Simulation summary

## MgZn14Ga [Amm2]
r2SCAN meta-GGA results
mean Bader basin volume (Mg): 5.7 Å³
mean Bader basin volume (Zn): 15.2 Å³
mean Bader basin volume (Ga): 19.4 Å³

## AgAs2 [P21/c]
r2SCAN meta-GGA results
mean Bader basin volume (Ag): 22.4 Å³
mean Bader basin volume (As): 23.1 Å³

## ScPd₈Ga₂ [#12]
r2SCAN meta-GGA results
mean Bader basin volume (Sc): 10.0 Å³
mean Bader basin volume (Pd): 16.7 Å³
mean Bader basin volume (Ga): 11.4 Å³

## Hf₂TaFe [#123]
r2SCAN meta-GGA results
mean Bader basin volume (Hf): 15.2 Å³
mean Bader basin volume (Ta): 23.4 Å³
mean Bader basin volume (Fe): 17.5 Å³

## ordered Mg₀.₅Zn₁.₅Au [#71]
r2SCAN meta-GGA results
mean Bader basin volume (Mg): 6.0 Å³
mean Bader basin volume (Au): 25.5 Å³
mean Bader basin volume (Zn): 14.8 Å³

## Ca2Pd2Pt [C2/c]
r2SCAN meta-GGA results
mean Bader basin volume (Ca): 13.5 Å³
mean Bader basin volume (Pd): 23.5 Å³
mean Bader basin volume (Pt): 28.5 Å³

## Mg₃TaPt₁₂ [#123]
r2SCAN meta-GGA results
mean Bader basin volume (Mg): 5.0 Å³
mean Bader basin volume (Ta): 11.4 Å³
mean Bader basin volume (Pt): 18.2 Å³

## SnS₂ [#166]
r2SCAN+rVV10 results
mean Bader basin volume (Sn): 14.4 Å³
mean Bader basin volume (S): 27.4 Å³

## Zr6AlC4 [Cmcm]
r2SCAN meta-GGA results
mean Bader basin volume (Zr): 13.9 Å³
mean Bader basin volume (Al): 25.4 Å³
mean Bader basin volume (C): 15.1 Å³

## Sc₅In₂ [#166]
r2SCAN meta-GGA results
mean Bader basin volume (Sc): 17.1 Å³
mean Bader basin volume (In): 38.4 Å³

## TiMn₂Pd₈ [#12]
r2SCAN meta-GGA results
mean Bader basin volume (Ti): 9.6 Å³
mean Bader basin volume (Mn): 11.2 Å³
mean Bader basin volume (Pd): 16.4 Å³

## Rb₂MgZr₂Te₆ [#12]
r2SCAN+rVV10 results
mean Bader basin volume (Rb): 30.2 Å³
mean Bader basin volume (Mg): 6.8 Å³
mean Bader basin volume (Zr): 15.2 Å³
mean Bader basin volume (Te): 47.1 Å³

## Y₅Sb₄Te [#87]
r2SCAN+rVV10 results
mean Bader basin volume (Y): 16.9 Å³
mean Bader basin volume (Sb): 42.2 Å³
mean Bader basin volume (Te): 41.0 Å³

## Tl₂TeI₆ [#14]
r2SCAN+rVV10 results
mean Bader basin volume (Tl): 32.1 Å³
mean Bader basin volume (Te): 23.1 Å³
mean Bader basin volume (I): 45.6 Å³

## CsBrF6 [R-3]
r2SCAN meta-GGA results
mean Bader basin volume (Cs): 35.7 Å³
mean Bader basin volume (Br): 9.1 Å³
mean Bader basin volume (F): 16.5 Å³